Computed values

Q: What does r2SCAN give for Sr2TiWO6 (strontium titanium tungsten oxide) in Fm-3m?
A: The cell volume V (40 atoms) is 491.6 Å³ and the volume per atom is 12.29 Å³.

Q: What does r2SCAN give for CsKGe2F6 in Pm?
A: The cell volume V (10 atoms) is 202.8 Å³.

Task: estimate the PBEsol result for Ni2BC in Cc.
Answer: cell volume V 254.0 Å³ and number of formula units Z 8

Task: estimate the r2SCAN result for intermetallic Y2GaSn3 in Amm2.
Answer: cell volume V 304.2 Å³ and number of atoms in the cell 12

Q: What does LDA give for TiNbAl4 in Amm2?
A: The cell volume V is 183.5 Å³ and the number of atoms in the cell is 12.

Q: What does PET-OMAD-S (machine-learned potential) give for AlZrCN in P4/mmm?
A: The cell volume V (4 atoms) is 44.26 Å³ and the volume per atom is 11.07 Å³.

Q: What does PBE give for Ba2FeNbO6 (barium iron niobium oxide) in P4/mmm?
A: The cell volume V is 139.7 Å³ and the number of atoms in the cell is 10.

Q: What does r2SCAN give for CaGe2O5 in P-1?
A: The cell volume V (Z = 2) is 181.8 Å³.

Task: estimate the PET-OMAD-S (machine-learned potential) result for intermetallic ZrIn2Ga in P4/mmm.
Answer: cell volume V (4 atoms) 80.20 Å³ and volume per atom 20.05 Å³

Task: estimate the r2SCAN result for intermetallic Sr2Pd6Cu in R-3m.
Answer: cell volume V (hexagonal axes) 508.4 Å³, number of atoms in the cell 27 and volume per atom 18.83 Å³

Task: estimate the r2SCAN result for MgMn2O4 (magnesium manganese oxide) in R3m (remark: not the ground state).
Answer: cell volume V (hexagonal axes) 447.3 Å³, number of formula units Z 6 and volume per atom 10.65 Å³

Task: estimate the PET-OMat-S (machine-learned potential) result for CuAu-I ordered GaInAs2.
Answer: cell volume V 106.7 Å³, number of formula units Z 1 and volume per atom 26.69 Å³

Task: estimate the r2SCAN+rVV10 result for TlSe3Cl in P2.
Answer: cell volume V 302.6 Å³ and number of atoms in the cell 10

Q: What does PBE give for wurtzite ZnS in P6_3mc?
A: The cell volume V (4 atoms) is 82.30 Å³.

Q: What does r2SCAN+rVV10 give for Rb2Zn3TeS3 in Cc?
A: The cell volume V (Z = 4) is 928.8 Å³.

Task: estimate the r2SCAN result for HfTi3Si2Ge2 in Pm.
Answer: cell volume V 127.6 Å³ and number of formula units Z 1